First-principles data

compound; symmetry; case; functional; result
Sr₂GeI₂; P2₁/m; temperature: 600, bands: hse06, carriers: electrons, doping: 19; r2SCAN's bands fitted to HSE06's (with spin-orbit coupling); energy gap E_g of the band structure used, at the HSE06+SOC level 0.59 eV
Ba₃Ag₂Sn₂; -; (001) film, about 8 Å thick (on the ordered crystal's own axes); DFT-r2SCAN; density of states within about 0.2 eV of the Fermi energy 0.812 states/eV per atom
matlockite-type calcium hydride chloride; -; -; DFT-r2SCAN; "electron eff. mass (ab plane) 0.56 m₀; c-axis electron effective mass 1.2 m₀"
BaSr(SeO₃)₂; R3̄; -; DFT-r2SCAN; V/N 18 Å3/atom